Task: estimate the r²SCAN result for Zr3SiO8 in I-42m.
Answer: percent change of axes for 1 percent of volume (a) 0.28 and percent change of axes for 1 percent of volume (c) 0.44

Task: estimate the r²SCAN result for BaAu in Pnma.
Answer: percent change of axes for 1 percent of volume (a) 0.42, percent change of axes for 1 percent of volume (b) 0.13 and percent change of axes for 1 percent of volume (c) 0.45